Computed values

Calculations on Cd1 In1 Mg5 Na1 O8 [Immm, no. 71] (carriers: electrons, per-atom: 0.05) with r2SCAN meta-GGA yield a superconducting temperature with 0.05 electrons per atom in r2SCAN of 15.4 K, a superconducting temperature by anisotropic theory with 0.05 electrons per atom in r2SCAN of 15.8 K, an electron-phonon coupling λ with 0.05 electrons per atom in r2SCAN of 0.98 and a logarithmic mean energy of the phonons that couple with 0.05 electrons per atom in r2SCAN of 19.9 meV.